Calculated properties

At the r²SCAN+U level, Li3Co(CO3)(PO4) (space group P21/m) shows a cobalt electric field gradient (V_zz) of -9.27 ×10²¹ V/m², a cobalt electric field gradient (EFG) asymmetry parameter of 0.58, a Co NQCC (absolute value) of 94.2 MHz, a position of the highest-frequency peak in the cobalt NQR spectrum of 19.5 MHz, a carbon electric field gradient (V_zz) of 3.09 ×10²¹ V/m² and a carbon electric field gradient (EFG) asymmetry parameter of 0.08. At the r²SCAN level, In2Pd6Sr3 (space group Im-3m, #229) shows a strontium electric field gradient (V_zz) of 6.79 ×10²¹ V/m², a strontium electric field gradient (EFG) asymmetry parameter of 0.00, a Sr NQCC (absolute value) of 50.0 MHz, a position of the highest-frequency peak in the strontium NQR spectrum of 8.34 MHz, a palladium electric field gradient (V_zz) of 9.30 ×10²¹ V/m² and a palladium electric field gradient (EFG) asymmetry parameter of 0.73. According to r²SCAN, SnNbRu2 (space group I4/mmm, #139) has a ruthenium electric field gradient (V_zz) of 1.51 ×10²¹ V/m², a ruthenium electric field gradient (EFG) asymmetry parameter of 0.00, a Ru NQCC (absolute value) of 16.8 MHz, a position of the highest-frequency peak in the ruthenium NQR spectrum of 5.05 MHz, a niobium electric field gradient (V_zz) of -0.63 ×10²¹ V/m² and a niobium electric field gradient (EFG) asymmetry parameter of 0.00. According to r²SCAN, CaGe2P2 (space group P42mc, #105) has a phosphorus electric field gradient (V_zz) of -6.96 ×10²¹ V/m² and a phosphorus electric field gradient (EFG) asymmetry parameter of 0.56. According to r²SCAN+U+rVV10, V2SnCl6 (space group C2/m, #12) has a tin electric field gradient (V_zz) of 5.27 ×10²¹ V/m², a tin electric field gradient (EFG) asymmetry parameter of 0.82, a vanadium electric field gradient (V_zz) of 0.73 ×10²¹ V/m², a vanadium electric field gradient (EFG) asymmetry parameter of 0.84, a V NQCC (absolute value) of 0.919 MHz and a position of the highest-frequency peak in the vanadium NQR spectrum of 0.182 MHz. At the r²SCAN level, Li2GeSeS2 (space group Cmc21, #36) shows a lithium electric field gradient (V_zz) of 0.107 ×10²¹ V/m², a lithium electric field gradient (EFG) asymmetry parameter of 0.19, a Li NQCC (absolute value) of 0.103 MHz, a position of the highest-frequency peak in the lithium NQR spectrum of 0.052 MHz, a germanium electric field gradient (V_zz) of -9.01 ×10²¹ V/m² and a germanium electric field gradient (EFG) asymmetry parameter of 0.78. According to r²SCAN+rVV10, GeSb2Te4 (space group Pbam, #55) has a germanium electric field gradient (V_zz) of 1.22 ×10²¹ V/m², a germanium electric field gradient (EFG) asymmetry parameter of 0.59, a Ge NQCC (absolute value) of 5.80 MHz, a position of the highest-frequency peak in the germanium NQR spectrum of 0.940 MHz, an antimony electric field gradient (V_zz) of -18.3 ×10²¹ V/m² and an antimony electric field gradient (EFG) asymmetry parameter of 0.15. At the r²SCAN+rVV10 level, C10H10Fe2O6Se2Sn (space group P-1, #2) shows a tin electric field gradient (V_zz) of -9.48 ×10²¹ V/m² and a tin electric field gradient (EFG) asymmetry parameter of 0.61. According to r²SCAN, ScCuFrF6 (space group Imma, #74) has a scandium electric field gradient (V_zz) of 3.06 ×10²¹ V/m², a scandium electric field gradient (EFG) asymmetry parameter of 0.39, a Sc NQCC (absolute value) of 16.3 MHz and a position of the highest-frequency peak in the scandium NQR spectrum of 3.43 MHz. According to r²SCAN, TiNb2Pt (space group P42/mmc) has a titanium electric field gradient (V_zz) of 1.52 ×10²¹ V/m², a titanium electric field gradient (EFG) asymmetry parameter of 0.00, a Ti NQCC (absolute value) of 9.06 MHz, a position of the highest-frequency peak in the titanium NQR spectrum of 1.94 MHz, a niobium electric field gradient (V_zz) of 10.1 ×10²¹ V/m² and a niobium electric field gradient (EFG) asymmetry parameter of 0.01. According to r²SCAN, Ag2Zn (space group I4/mmm) has a silver electric field gradient (V_zz) of -0.61 ×10²¹ V/m², a silver electric field gradient (EFG) asymmetry parameter of 0.07, a zinc electric field gradient (V_zz) of 0.64 ×10²¹ V/m², a zinc electric field gradient (EFG) asymmetry parameter of 0.01, a Zn NQCC (absolute value) of 1.89 MHz and a position of the highest-frequency peak in the zinc NQR spectrum of 0.568 MHz. At the r²SCAN level, Co2YLaGe2C (space group Cm, #8) shows a lanthanum electric field gradient (V_zz) of -4.31 ×10²¹ V/m², a lanthanum electric field gradient (EFG) asymmetry parameter of 0.56, a La NQCC (absolute value) of 21.5 MHz, a position of the highest-frequency peak in the lanthanum NQR spectrum of 4.46 MHz, an yttrium electric field gradient (V_zz) of -3.52 ×10²¹ V/m² and an yttrium electric field gradient (EFG) asymmetry parameter of 0.45. At the r²SCAN+rVV10 level, GeIrS3 (space group P21/m, #11) shows a germanium electric field gradient (V_zz) of -2.77 ×10²¹ V/m², a germanium electric field gradient (EFG) asymmetry parameter of 0.77, a Ge NQCC (absolute value) of 13.1 MHz and a position of the highest-frequency peak in the germanium NQR spectrum of 2.08 MHz. According to r²SCAN, Sn2BeMgP4 (space group I-4, #82) has a magnesium electric field gradient (V_zz) of -0.43 ×10²¹ V/m², a magnesium electric field gradient (EFG) asymmetry parameter of 0.00, a Mg NQCC (absolute value) of 2.05 MHz, a position of the highest-frequency peak in the magnesium NQR spectrum of 0.614 MHz, a beryllium electric field gradient (V_zz) of 0.013 ×10²¹ V/m² and a beryllium electric field gradient (EFG) asymmetry parameter of 0.00. At the r²SCAN+U level, trirutile VTa2O6 shows a tantalum electric field gradient (V_zz) of -6.68 ×10²¹ V/m², a tantalum electric field gradient (EFG) asymmetry parameter of 0.62, a Ta NQCC (absolute value) of 512 MHz, a position of the highest-frequency peak in the tantalum NQR spectrum of 105 MHz, a vanadium electric field gradient (V_zz) of -1.40 ×10²¹ V/m² and a vanadium electric field gradient (EFG) asymmetry parameter of 0.17. According to r²SCAN, stannite-type FeCu2GeS4 has a germanium electric field gradient (V_zz) of 0.58 ×10²¹ V/m², a germanium electric field gradient (EFG) asymmetry parameter of 0.12, a Ge NQCC (absolute value) of 2.73 MHz, a position of the highest-frequency peak in the germanium NQR spectrum of 0.455 MHz, a sulfur electric field gradient (V_zz) of 12.2 ×10²¹ V/m² and a sulfur electric field gradient (EFG) asymmetry parameter of 0.04.